NiRhZn₂ (Fm3̄m, No. 225)
functional: DFT-r2SCAN
conventional cell volume: 199.8 Å³
number of formula units Z: 4
volume per atom: 12.49 Å³